DFT results

When Ba3Nb6Si4O26 (No. 189) is calculated with r²SCAN, the quadrupole coupling size (Nb) is 50.8 MHz, the highest NQR line (Nb) is 8.46 MHz, the field gradient Vzz (Si) is 0.25 ×10²¹ V/m² and the field gradient's asymmetry (Si) is 0.00.
We ran HSE06 on WCr3P6Sb2 (No. 8) (remark: doubtful) and found that its theoretical band gap is 0.2 eV.
When K2TlAuCl6 (No. 2) is calculated with r²SCAN+rVV10, the energy above hull is 63 meV/atom, the cohesive energy is 2.94 eV/atom, the density is 4.10 g/cm³ and the formation energy with spin-orbit coupling is -1.337 eV/atom.
We ran r²SCAN on VAuGa (No. 11) and found that its plasma frequency is 3.57 eV, its rms Fermi velocity is 5.50 ×10⁵ m/s, its resistivity times mean free path is 24.1 ×10⁻¹⁶ Ω m², its lowest plasma frequency is 2.15 eV, its highest plasma frequency is 4.66 eV and its resistivity times mean free path along best axis is 15.6 ×10⁻¹⁶ Ω m².
We ran r²SCAN on Fe3Cu (No. 221) and found that its density is 8.08 g/cm³, its energy above competing phases is 119 meV/atom, its cohesive energy is 4.35 eV/atom and its states at Fermi level is 1.00 per eV per atom.
We ran r²SCAN+rVV10 on the InSb(100) (F-43m)/BaSnO3(100) (Pm-3m) interface and found that its work of separation is 1.05 J/m², its shortest distance across is 2.16 Å and its interface dipole is 0.34 eV.
When TiNi6Sn (P4/mmm) is calculated with r²SCAN, the permittivity at 633 nm (ε1) is -9.0 and the permittivity at 633 nm (ε2) is 28.
When Mg2Hf3Pt3 (No. 193) is calculated with r²SCAN, the field gradient Vzz (Mg) is 0.01 ×10²¹ V/m² and the field gradient's asymmetry (Hf) is 0.90.